## RhTeBr (C2/m, monoclinic)
rMS-RPBEl results
remark: doubtful
electron effective mass: 0.41 m_e

## Sr2NiRhO6 (Fm-3m)
r2SCAN+U results
electron effective mass: 4.10 m_e

## anhydrite (CaSO4) (Cmcm)
r²SCAN results
electron effective mass: 0.53 m_e

## C16H22N2O4S (P1)
PBEsol+D3 results
electron effective mass: 2.20 m_e

## SrTe2O6 (P312, trigonal)
r²SCAN results
electron effective mass: 1.40 m_e

## K4WO5 (I4), +2% biaxial strain in the (110) plane, other dimensions held
DFT-LDA results
electron effective mass: 0.65 m_e

## Ga7N2P5 (I-4m2, tetragonal)
SG4 results
electron effective mass: 0.08 m_e

## baddeleyite-type niobium oxynitride (P21/c, monoclinic)
r²SCAN results
electron effective mass: 1.30 m_e

## Rb2TlSbO4 (Imm2)
r2SCAN+D3(BJ)-ATM results
electron effective mass: 0.73 m_e

## TcKRb2O4 (I-4, tetragonal)
r²SCAN results
electron effective mass: 2.00 m_e

## SnSeS (P3m1, trigonal), 2/2 SL
r2SCAN+D3(BJ) results
electron effective mass: 0.34 m_e

## BiGaAlSe4 (P4/nnc)
r2SCAN+rVV10 results
electron effective mass: 1.20 m_e

## RhFrF4 (C2/c, monoclinic)
r²SCAN results
electron effective mass: 3.00 m_e

## CsAc2F7 (Cmmm)
r²SCAN results
electron effective mass: 0.57 m_e

## LuSrF5 (C2/c, monoclinic)
r²SCAN results
electron effective mass: 0.61 m_e

## Pb2GeS4 (P21/c, monoclinic)
r2SCAN+rVV10 results
electron effective mass: 0.74 m_e

## NaKPH (P3m1, trigonal)
DFT-LDA results
electron effective mass: 0.24 m_e

## NiAu2(CN)8·8H2O (P-1, triclinic)
r2SCAN+rVV10 results
electron effective mass: 2.10 m_e

## BiSrF5 (Immm, orthorhombic)
GLLB-SC results
electron effective mass: 0.67 m_e

## C8H8OS (P21/c, monoclinic)
r2SCAN+rVV10 results
electron effective mass: 6.80 m_e

## C11H15ClN4O2 (P-1, triclinic)
r2SCAN+rVV10 results
electron effective mass: 7.30 m_e

## Sr2LaV3O9 (C2/m)
r2SCAN+U results
electron effective mass: 1.50 m_e

## β-aluminum titanate (Cmcm, orthorhombic), +2.4% (001) biaxial strain
vdW-DF-C09 results
electron effective mass: 2.77 m_e

## PaRb2I5Cl (I4mm, tetragonal)
r2SCAN+rVV10 results
electron effective mass: 28.00 m_e